CuW3O9 [P4/mmm]; r2SCAN; crystal density 7.30 g/cm³; decomposition energy (negative if stable) 217 meV per atom; E_coh per atom 6.02 eV atom⁻¹; density of states at the Fermi level 0.23 per eV per atom
monoclinic Cl5FTb2 [Pm]; vdW-DF-cx; crystal density 4.79 g/cm³; decomposition energy (negative if stable) 40 meV per atom
orthorhombic AlNZr3 [Cmcm]; r2SCAN; crystal density 5.97 g/cm³; decomposition energy (negative if stable) -44 meV per atom; E_coh per atom 6.19 eV atom⁻¹; density of states at the Fermi level 0.51 per eV per atom
cubic DyLi2Pb [Fm-3m]; r2SCAN; crystal density 7.93 g/cm³; decomposition energy (negative if stable) 147 meV per atom; density of states at the Fermi level 0.37 per eV per atom